DFT results

DFT-PBEsol gives ScGa₃N₄ (scandium gallium nitride) (space group P4̄3m) a cell volume V of 96.54 Å³, a number of formula units Z of 1 and a volume per atom of 12.07 Å³. r2SCAN+U gives CrLaMnO₈Sr₃ (space group Amm2) a cell volume V of 365.4 Å³, a number of atoms in the cell of 28 and a volume per atom of 13.05 Å³.